Calculated properties

scandium aluminum germanide (ScAlGe) (P4/nmm, tetragonal)
functional: r²SCAN
conventional cell volume (6 atoms): 107.6 Å³
volume per atom: 17.93 Å³